[PBEsol] Mg2PbHg4S7 [R3m]: heat of formation = -0.53 eV/atom
[r2SCAN+rVV10] C6H14CuN4O12 [P-1]: heat of formation = -0.86 eV/atom
[r2SCAN+rVV10] Be2AsBr [I-42d]: heat of formation = -0.43 eV/atom
[r2SCAN+rVV10] HfSiF8 [Pnma]: heat of formation = -3.69 eV/atom